Formula; Space group; Theory; Result
Ga2PdNiLa; #129; DFT-r2SCAN; "mean Bader basin volume (La) 21.4 Å³; mean Bader basin volume (Ni) 16.9 Å³; mean Bader basin volume (Pd) 20.3 Å³; mean Bader basin volume (Ga) 16.5 Å³"
C13H17N3OS; #2; r2SCAN+rVV10; "electrons per atom (filled shells, N 2p) 3.3; band centre from the valence band top (filled shells, N 2p) -4.37 eV; electrons per atom (filled shells, S 3p) 3.8; band centre from the valence band top (filled shells, S 3p) -3.19 eV"
Sn2Sb; #166; G₀W₀@r2SCAN; "lifetime of electrons at 2 eV by G0W0 16.2 fs; inelastic mean free path of electrons at 2 eV by G0W0 9.9 nm; inelastic mean free path of electrons at 5 eV by G0W0 1.9 nm; lifetime of holes at 2 eV by G0W0 17.2 fs; inelastic mean free path of holes at 2 eV by G0W0 9.6 nm"
ZnAg2SiSe4; #82; DFT-r2SCAN; isochoric specific heat at 298 K 0.299 J/(g K)